Q: What does r2SCAN with HSE06 band edges give for interstitial fluorine in KBi$_{4}$F$_{13}$ in I$\bar{4}$, no. 82?
A: The zero-phonon line energy E$_{ZPL}$ for capture of an electron by the defect with charge 0 is 4.45 eV, the lattice relaxation energy for electron capture by the 0 charge state is 2.45 eV, the avg. phonon energy (e⁻ capture at q = 0) is 34 meV, the lower limit of the Huang-Rhys parameter for electron capture at q = 0 is 71.4, the configuration-coordinate crossing-point barrier for electron capture by the 0 charge state is 0.41 eV and the photoluminescence peak energy for radiative recombination of a conduction-band electron with the defect in charge state 0 is 2.00 eV.

Q: What does SOGGA give for the (010) surface of LuNi in Pnma (6.0 Å film)?
A: The computed energy gap is 0.00 eV.

Q: What does HSE06 give for a gallium–aluminum defect pair (Ga$_{\mathrm{Hf}}$–Al$_{\mathrm{Hf}}$) in ordered Hf$_{0.5}$Zr$_{0.5}$O$_{2}$ in Pc, no. 7 (an ordered alloy) (remark: some electrons of Al_Hf–Ga_Hf(-4) may be the host's own; Al_Hf–Ga_Hf(-4) may not be converged; some electrons of Ga_Hf(-3) may be the host's own; the host may rearrange around Ga_Hf(-3))?
A: The binding energy of the complex (energy cost of separating the pair) for E$_{F}$ at the CBM is 0.26 eV.

Q: What does r2SCAN give for Y$_{4}$Co$_{3}$Ga$_{16}$ in P4/mmm, no. 123?
A: The elastic constant C$_{11}$ is 181 GPa, the elastic constant C$_{12}$ is 66.5 GPa, the elastic constant C$_{13}$ is 47.3 GPa, the elastic constant C$_{33}$ is 186 GPa, the elastic constant C$_{44}$ is 58.7 GPa and the elastic constant C$_{66}$ is 84.7 GPa.

Q: What does HSE06 give for a nitrogen-on-tellurium substitution in ordered Hg$_{0.125}$Cd$_{0.875}$Te in F$\bar{4}$3m, no. 216 (site 16e at 0.38 0.38 0.38)?
A: The acceptor level (0/−1) above E$_{v}$ is 0.06 eV and the acceptor level (0/−1) below E$_{c}$ is 1.22 eV.

Q: What does r2SCAN give for TiTaFeCo in F$\bar{4}$3m, no. 216?
A: The formation energy from the elements is -0.23 eV per atom.

Task: estimate the r2SCAN result for La$_{2}$W$_{2}$C$_{3}$ in P2$_{1}$/c, no. 14.
Answer: Bader partial charge averaged over La sites 1.42 e, Bader partial charge averaged over W sites 1.11 e and Bader partial charge averaged over C sites -1.69 e

Task: estimate the r2SCAN+U result for LiFe(PO$_{4}$)(OH) in P$\bar{1}$, no. 2 (at 600 K).
Answer: median free path ℓ of the phonons that carry heat 12 nm, median v$_{g}$ (heat carriers) 3.8 km/s and median τ of heat-carrying phonons 3.0 ps

Q: What does HSE06 give for Na$_{4}$P$_{2}$O$_{7}$ in P2$_{1}$2$_{1}$2$_{1}$, no. 19?
A: The computed E$_{g}$^dir is 6.42 eV and the computed SOC-corrected band gap is 6.34 eV.

Q: What does r2SCAN + spin-orbit coupling give for La$_{2}$Pt$_{2}$O$_{7}$ in Fd$\bar{3}$m, no. 227 (remark: The undoped crystal's own electrons and holes change the coefficient by 10 μV/K or more up to 10¹⁹ per cm³ at 900 K, and the second set's often at heavier doping and lower temperature too. Those values, of which some even have their sign reversed, hang on the gap, and on giving electrons and holes the same relaxation time. r2SCAN usually makes a gap too narrow. HSE06 gives these bands a gap of 2.43 eV; The holes are so heavy that they may hop rather than move in bands, which the calculation assumes)?
A: The S (undoped, τ ∝ 1/DOS, 600 K) is -970 μV K⁻¹ and the S (undoped, τ ∝ 1/DOS, 900 K) is -645 μV K⁻¹.

Q: What does PBEsol give for BaCaCuIn in R3m?
A: The mean density of states in a window of roughly ±0.2 eV centred on E$_{F}$ is 0.701 states/eV per atom, the average Fermi velocity is 3.419 10⁵ m/s, the modulus of rigidity (Hill average) is 10.24 GPa, the Young's modulus (Voigt–Reuss–Hill average) is 26.14 GPa, the elastic stiffness c11 is 54.30 GPa and the elastic stiffness c12 is 22.45 GPa.

Q: What does r2SCAN give for HfZrPd in P4/mmm, no. 123?
A: The ħω_p is 4.39 eV, the root-mean-square Fermi velocity is 5.03 ×10⁵ m/s, the ρ$_{0}$ × λ is 13.4 ×10⁻¹⁶ Ω m², the smallest principal plasma frequency is 3.81 eV, the ω$_{p}$,max is 4.66 eV and the product of resistivity and electron mean free path along the most favourable axis is 12.1 ×10⁻¹⁶ Ω m².

Q: What does r2SCAN+U give for NbVF$_{6}$ in Fm$\bar{3}$m, no. 225 (remark: has imaginary modes)?
A: The largest imaginary phonon frequency is -40 cm-1, the highest phonon frequency ω$_{max}$ is 659 cm-1 and the highest long-wavelength LO phonon frequency ω$_{LO}$ is 659 cm-1.

Q: What does r2SCAN give for LaAsO$_{3}$ in P2$_{1}$/c, no. 14?
A: The elastic constant C$_{11}$ is 120 GPa, the elastic constant C$_{12}$ is 46.6 GPa, the elastic constant C$_{13}$ is 46.0 GPa, the elastic constant C$_{22}$ is 210 GPa, the elastic constant C$_{23}$ is 49.6 GPa and the elastic constant C$_{33}$ is 166 GPa.

Task: estimate the HSE06+D3 result for C$_{2}$N$_{2}$Te in Cmce, no. 64 (at 3 GPa).
Answer: maximum first-shell Te–neighbour separation r$_{max}$ 2.076 angstrom and volume strain ε$_{V}$ -17.78 %

Q: What does r2SCAN give for a (101)-oriented Ca$_{2}$Ti$_{4}$O$_{7}$ surface in I4/mmm, no. 139?
A: The WF is 2.32 eV.

Task: estimate the r2SCAN result for YRuB4 in Pbam.
Answer: volume-normalized absorption cross section of a small nanosphere in water (400–700 nm) 11 μm²/μm³ and volume-normalized absorption cross section of a small nanosphere in water (700–1350 nm) 5.7 μm²/μm³

Task: estimate the r2SCAN result for the chlorine interstitial at the interface between In$_{0.5}$Ga$_{0.5}$As and the InP(001) substrate (1.43×10¹⁴ per cm²) (remark: a nearly equal site gives another shift).
Answer: E(solute at interface) − E(solute in bulk In$_{0.5}$Ga$_{0.5}$As) 0.16 eV and band offset shift (In$_{0.5}$Ga$_{0.5}$As − InP) -0.10 eV

Task: estimate the r2SCAN result for Zr$_{3}$Ir$_{2}$Zn$_{3}$ in P$\bar{6}$2m, no. 189.
Answer: partial DOS of Zr 4d states at E$_{F}$ per eV and Zr atom 0.81, partial DOS of Ir 5d states at E$_{F}$ per eV and Ir atom 0.32 and partial DOS of Zn 3d states at E$_{F}$ per eV and Zn atom 0.009

Task: estimate the r2SCAN result for Sr3MgAu3 in C2/m.
Answer: DOS at E$_{F}$ with SOC 0.51 per eV per atom

Task: estimate the r2SCAN+rVV10 with HSE06 band edges result for C2 Ni5Ge3(100) on F-43m AlSb(110) (remark: this method failed a lab check: a barrier's change between two metals on one substrate).
Answer: E$_{c}$ − E$_{F}$ at the interface 0.89 eV and E$_{F}$ − E$_{v}$ at the interface 0.66 eV

Q: What does r2SCAN give for Ni$_{9}$CuSi$_{2}$ in P4/mmm, no. 123?
A: The compression modulus is 226 GPa.

Task: estimate the r2SCAN result for a neutral zinc vacancy in Zn$_{4}$B$_{6}$O$_{12}$Se in I$\bar{4}$3m, no. 217 (Zn-rich).
Answer: ΔE$_{f}$ 6.24 eV

Q: What does r2SCAN give for CeNpS$_{4}$ in P4/mmm, no. 123?
A: The Bader volume averaged over Ce sites is 18.2 Å³, the Bader volume averaged over Np sites is 18.7 Å³ and the Bader volume averaged over S sites is 25.5 Å³.

Q: What does r2SCAN give for Hf$_{4}$Al$_{3}$C$_{6}$ in P6$_{3}$/mmc, no. 194?
A: The optical dielectric constant (real part, 633 nm) is 6.7 and the ε″(633 nm) is 4.6.

Task: estimate the r2SCAN result for Y$_{2}$Au$_{3}$Zn$_{4}$Ga in P$\bar{4}$m2, no. 115.
Answer: formation energy from the elements -0.55 eV per atom

Q: What does r2SCAN give for AgAl(SO4)2 in C2/m?
A: The elastic constant C$_{11}$ is 121 GPa, the elastic constant C$_{12}$ is 62.1 GPa, the elastic constant C$_{13}$ is 29.8 GPa, the elastic constant C$_{22}$ is 218 GPa, the elastic constant C$_{23}$ is 40.4 GPa and the elastic constant C$_{33}$ is 71.0 GPa.

Q: What does r2SCAN+rVV10 give for Ba$_{2}$NiBiN in P4/mmm, no. 123?
A: The Bader partial charge averaged over Ba sites is 1.25 e, the Bader partial charge averaged over Ni sites is 0.15 e, the Bader partial charge averaged over Bi sites is -1.28 e and the Bader partial charge averaged over N sites is -1.38 e.

Q: What does r2SCAN give for Sr$_{6}$CaZr(BO$_{3}$)$_{6}$ in R$\bar{3}$, no. 148?
A: The unsigned quadrupole coupling constant (QCC) of Ca is 1.03 MHz, the highest-frequency Ca NQR line is 0.221 MHz, the electric field gradient V$_{zz}$ at Zr is 3.72 ×10²¹ V/m², the (V$_{xx}$ − V$_{yy}$)/V$_{zz}$ at the Zr site is 0.00, the unsigned quadrupole coupling constant (QCC) of Zr is 15.8 MHz and the highest-frequency Zr NQR line is 4.75 MHz.

Q: What does r2SCAN give for Zr4Zn2In5 in P2/m?
A: The indium 5p occupation number per atom is 2.3 and the indium 5p band centre (filled states only, Fermi level at zero) is -2.88 eV.

Q: What does r2SCAN with HSE06 band edges give for the GdSi$_{2}$/Si(110) interface (remark: this method failed its lab check; 4f levels left out)?
A: The E$_{c}$ − E$_{F}$ at the interface is 0.76 eV and the E$_{F}$ − E$_{v}$ at the interface is 0.35 eV.
In experiments on GdSi2 on Si, the Schottky barrier for electrons is 0.37 eV (n-type) and the Schottky barrier for holes is 0.71 eV (p-type Si).

Q: What does r2SCAN+rVV10 give for Cs$_{4}$In$_{2}$S$_{5}$ in P$\bar{1}$, no. 2?
A: The elastic constant C$_{45}$ is 0.6 GPa, the elastic constant C$_{46}$ is 0.8 GPa and the elastic constant C$_{56}$ is 0.2 GPa.